Simulation summary

Sm3MnAlS7 (P63), (11-20) surface, ending in Sm over SmS2, from the bulk band edges by HSE (remark: 4f levels left out) => VBM depth below vacuum 4.60 eV
calcium tungstate (P2/c), (11-1) surface, outermost layer O, subsurface O and O, from the bulk band edges by HSE => VBM depth below vacuum 8.52 eV
AgGa2Te3I (Cm), (010) surface by r²SCAN => VBM depth below vacuum 5.14 eV
beta-sodium aluminate, (100) surface, outermost layer O, subsurface NaAl, from the bulk band edges by r²SCAN => VBM depth below vacuum 6.38 eV
Ag2InGaTe2Se2 (C2), (11-1) surface, ending in Te over In, from the bulk band edges by r²SCAN+rVV10 => VBM depth below vacuum 5.40 eV
Ba3Y2O6 (I4/mmm), (101) surface, 8.5 Å thick layer by GGA-PBEsol => VBM depth below vacuum 4.14 eV
orthorhombic bismuth metasilicate (Cmc21), (100) surface, outermost layer a half-occupied layer of O, subsurface Bi, from the bulk band edges by r²SCAN => VBM depth below vacuum 3.97 eV
BiTiRuO6 (P312), (0001) surface by r²SCAN => VBM depth below vacuum 4.99 eV
titanyl sulfate (Pnma), (101) surface, outermost layer O, subsurface 2 O and S, from the bulk band edges by HSE => VBM depth below vacuum 9.86 eV
Sr3ScSb3 (P21/c), (010) surface, ending in Sb over Sr, half a plane of Sr, half a plane of Sr and ScSb2, from the bulk band edges by r²SCAN+rVV10 => VBM depth below vacuum 4.01 eV
In2HfO5, (001)-oriented slab, around 11 Å in thickness, indices relative to the ordered structure's axes, outermost In exchanged for Sc by r²SCAN => VBM depth below vacuum 5.54 eV
Na2Ga2GeSe6 (Fdd2), (100) surface, outermost layer Se, subsurface Ge, from the bulk band edges by r²SCAN+rVV10 => VBM depth below vacuum 6.60 eV